Computed values

With r2SCAN, we obtain for amorphous Ti55Al27Nb18 (remark: a learned potential made the glass; some cells are partly ordered; not converged) a Seebeck coefficient at 300 K of 4.6 μV K⁻¹. Calculations on amorphous Mo$_{0.59}$Ta$_{0.29}$Ni$_{0.12}$ with r2SCAN (remark: a learned potential made the glass; some cells are partly ordered; not converged) yield a Seebeck coefficient at 300 K of 2.0 μV K⁻¹.